{"compound": "amorphous Sc0.8Y0.2O1.5 on InGaAs2", "method": "dielectric-dependent PBE0", "remark": "a learned potential made the glass; this method failed its lab check", "theoretical band-gap energy of the gate insulator [eV]": 5.955}
{"compound": "interface between a-Ga0.5Si0.5O1.07N0.46 and 4H-SiC", "method": "dielectric-dependent PBE0", "remark": "a learned potential made the glass", "theoretical band-gap energy of the gate insulator [eV]": 5.291}